Simulation summary

r2SCAN gives HfZr4Rh [No. 12] an unscreened Drude ħω_p of 3.08 eV, a minimum principal-axis bare plasma energy ħω_p,min of 2.46 eV, a lowest bulk plasmon energy of 16.10 eV, a negative of the ratio of the real to the imaginary part of the permittivity at 633 nm of 0.18, a solar absorptivity of the opaque material of 38 % and a daylight transmission at 10 nm thickness of 21 %.